First-principles data

AgCr₄NiS₈ (silver chromium nickel sulfide) (F4̄3m, No. 216)
functional: PBEsol
remark: doubtful
unit cell volume: 923.9 Å³
number of formula units Z: 4

K₂BaTe₂ (potassium barium telluride) (P3̄m1, No. 164)
functional: r2SCAN
unit cell volume (5 atoms): 219.8 Å³

WPtCu (P4/nmm)
functional: r2SCAN
unit cell volume: 85.08 Å³
number of formula units Z: 2

ScGaN₂ (scandium gallium nitride) (R3̄m, No. 166)
functional: PET-MAD-S 1.6 (machine-learned potential)
volume of the unit cell (hexagonal axes): 124.0 Å³
number of formula units Z: 3